Computed values

Task: estimate the r2SCAN+U result for La8Cu7VO24 (Pm-3m, #221).
Answer: conventional cell volume 460.4 Å³, number of atoms in the cell 40 and volume per atom 11.51 Å³

Q: What does HSE06 give for LiBaF3 (Pm-3m)?
A: The conventional cell volume is 63.90 Å³, the number of formula units Z is 1 and the volume per atom is 12.78 Å³.